[r2SCAN+U] orthorhombic CoF5FrOTi (#74): cobalt 3d occupation number per atom = 7.1, occupied Co 3d band center relative to the valence band maximum = -2.13 eV, titanium 3d occupation number per atom = 1.8, occupied Ti 3d band center relative to the valence band maximum = -4.03 eV, oxygen 2p occupation number per atom = 4.9, occupied O 2p band center relative to the valence band maximum = -1.87 eV
[r²SCAN] orthorhombic GePt2Zr (#63): germanium 4p occupation number per atom = 3.0, E_F-referenced center of mass of the occupied Ge 4p partial DOS = -4.72 eV
[r2SCAN+rVV10] Tl3La3HfSe8 (R-3m): hafnium 5d occupation number per atom = 2.5, selenium 4p occupation number per atom = 4.6, occupied Se 4p band center relative to the valence band maximum = -2.23 eV
[r²SCAN] tetragonal AgGaPd6 (#123): palladium 4d occupation number per atom = 9.3, E_F-referenced center of mass of the occupied Pd 4d partial DOS = -2.52 eV, silver 4d occupation number per atom = 9.8, E_F-referenced center of mass of the occupied Ag 4d partial DOS = -4.42 eV, gallium 4s occupation number per atom = 1.2, E_F-referenced center of mass of the occupied Ga 4s partial DOS = -7.00 eV
[r²SCAN] trigonal CoIMgO6 (#149): cobalt 3d occupation number per atom = 7.2, occupied Co 3d band center relative to the valence band maximum = -1.63 eV, iodine 5p occupation number per atom = 1.4, occupied I 5p band center relative to the valence band maximum = -7.41 eV, oxygen 2p occupation number per atom = 5.0, occupied O 2p band center relative to the valence band maximum = -3.78 eV
[r²SCAN] hexagonal As2PRu3Sc3 (#189): arsenic 4p occupation number per atom = 3.9, E_F-referenced center of mass of the occupied As 4p partial DOS = -4.30 eV, phosphorus 3p occupation number per atom = 3.4, E_F-referenced center of mass of the occupied P 3p partial DOS = -5.60 eV
[r²SCAN] tetragonal AgAs4Ca2Pd3 (#115): arsenic 4p occupation number per atom = 3.9, E_F-referenced center of mass of the occupied As 4p partial DOS = -3.59 eV
[r2SCAN+rVV10] monoclinic RhS6Te2 (#12): rhodium 4d occupation number per atom = 7.8, E_F-referenced center of mass of the occupied Rh 4d partial DOS = -2.97 eV, tellurium 5s occupation number per atom = 1.9, E_F-referenced center of mass of the occupied Te 5s partial DOS = -11.96 eV, tellurium 5p occupation number per atom = 3.1, sulfur 3p occupation number per atom = 4.4
[r²SCAN] orthorhombic Eu3LaSi4 (#25): lanthanum 5d occupation number per atom = 2.2, E_F-referenced center of mass of the occupied La 5d partial DOS = -2.05 eV, lanthanum 4f occupation number per atom = 0.1, E_F-referenced center of mass of the occupied La 4f partial DOS = -1.61 eV, europium 5d occupation number per atom = 1.7, E_F-referenced center of mass of the occupied Eu 5d partial DOS = -2.35 eV
[r²SCAN] monoclinic P4V7 (#12): vanadium 3d occupation number per atom = 4.1, E_F-referenced center of mass of the occupied V 3d partial DOS = -2.39 eV, phosphorus 3p occupation number per atom = 3.7, E_F-referenced center of mass of the occupied P 3p partial DOS = -5.09 eV
[r2SCAN+rVV10] monoclinic Cl5GeY (#15): yttrium 4d occupation number per atom = 1.6, germanium 4s occupation number per atom = 1.9, occupied Ge 4s band center relative to the valence band maximum = -5.54 eV, germanium 4p occupation number per atom = 1.5, chlorine 3p occupation number per atom = 5.4, occupied Cl 3p band center relative to the valence band maximum = -2.39 eV
[r²SCAN] tetragonal GeIn2Mg (#123): indium 5s occupation number per atom = 1.3, E_F-referenced center of mass of the occupied In 5s partial DOS = -5.14 eV, indium 5p occupation number per atom = 2.1, E_F-referenced center of mass of the occupied In 5p partial DOS = -3.92 eV, germanium 4s occupation number per atom = 1.7, E_F-referenced center of mass of the occupied Ge 4s partial DOS = -7.67 eV